| Formula | Space group | Case | Functional | Remark | Result |
|---|---|---|---|---|---|
| Ca6Se5 | C2/m | - | r²SCAN + SOC | - | spin-orbit-induced spin splitting in the valence band 0.00 meV; VB spin-splitting coefficient α 0.00 eV Å; conduction-electron spin splitting 0.00 meV; spin-splitting parameter α of the conduction band 0.00 eV Å |
| Cu2 In2 S3 Se1 | No. 5 | tin replacing indium, growth conditions giving the lowest defect formation energy | r²SCAN with HSE06 band edges | - | E<sub>form</sub> at the VBM (q = +1) -0.23 eV; E<sub>form</sub> at the VBM (q = 0) 0.82 eV; E<sub>form</sub> at the VBM (q = -1) 2.09 eV |
| Y6RuI10 | P-1 | - | r²SCAN+rVV10 | - | 44 component of the elastic stiffness tensor in Voigt notation 13.4 GPa; 55 component of the elastic stiffness tensor in Voigt notation 13.0 GPa; 66 component of the elastic stiffness tensor in Voigt notation 12.9 GPa; 14 component of the elastic stiffness tensor in Voigt notation 0.5 GPa; 15 component of the elastic stiffness tensor in Voigt notation 0.2 GPa; 16 component of the elastic stiffness tensor in Voigt notation -0.9 GPa |
| Au1 Ir2 Zn4 | No. 65 | - | r²SCAN-L | - | DOS within ~0.2 eV of E<sub>F</sub> 0.261 states/eV per atom |
| Be1 Sc1 Si1 | No. 187 | spin-orbit: if heavy | r²SCAN | - | electrical resistivity of a square nanowire 8 nm wide at 300 K (r2SCAN, with any SOC correction) 24.2 μΩ-cm |
| F6 Mn1 Tc1 | No. 225 | opposite spins on successive (111) layers | PBEsol | doubtful: a missing or small moment may come from starting with too little spin, or none | V/N 15.8 Å³ per atom |
| Ga3 Pt4 Ta1 Y2 | No. 115 | - | r²SCAN | - | distance between the nearest platinum and gallium atoms 2.46 angstrom; distance between the nearest tantalum and platinum atoms 2.59 angstrom; distance between the nearest yttrium and gallium atoms 3.14 angstrom |
| Na1 P1 Zn1 | No. 129 | zinc interstitial | r²SCAN with HSE06 band edges | further charges may be stable | zero-phonon line energy E<sub>ZPL</sub> for capture of a hole by the defect with charge 0 0.92 eV; Franck-Condon shift d<sub>FC</sub> for capture of a hole by a center of charge 0 0.26 eV; mean energy of the phonons coupled to hole capture by a centre of charge 0 27 meV; Huang–Rhys factor (lower bound) for hole capture in the 0 charge state 9.3; classical barrier ΔE<sub>b</sub> for non-radiative hole capture in the 0 charge state 0.43 eV; PL band maximum ħω_max for radiative capture of a VBM hole in charge state 0 0.66 eV |